{"formula": "orthorhombic RhPtSb2", "sg": "Pnnm", "xc": "DFT-r2SCAN", "elastic shear modulus [GPa]": 45, "Young's modulus of elasticity [GPa]": 121}
{"formula": "rhombohedral NaTcF6", "sg": "R-3", "xc": "DFT-r2SCAN", "E above hull [meV/atom]": 0.0, "atomisation energy per atom [eV per atom]": 4.13, "theoretical density [g cm⁻³]": 3.29}
{"formula": "monoclinic Tl3Ce2BiSe6", "sg": "C2/m", "xc": "r2SCAN+rVV10", "E_f [eV per atom]": -1.22}
{"formula": "hexagonal Cr2Co2SiGe", "sg": "P-6m2", "case": "3 + 3 superlattice", "xc": "DFT-PBEsol", "net magnetization [μB/atom]": 0.69}